First-principles data

Crystal; Symmetry; System; Method; Sommerfeld constant [mJ/(mol K²)]
L12 Ni₃Ge; No. 221; -; PBEsol+DMFT; 7.836
TaTi₂MgO₆; No. 146; -; PBEsol+DMFT; 21.81
PtRh₄; No. 166; -; PBEsol+DMFT; 18.080
Co5Pd3; Amm2; -; PBEsol+DMFT; 238.40
RhLaP; No. 109; uniaxial [110] strain of -2.4%; PBEsol+DMFT; 3.759
TiBr₂I; No. 63; -; PBEsol+DMFT; 18.928
ZnCuCoTi; No. 216; -; PBEsol+DMFT; 15.560
Sn₂Rh; No. 140; -; PBEsol+DMFT; 2.853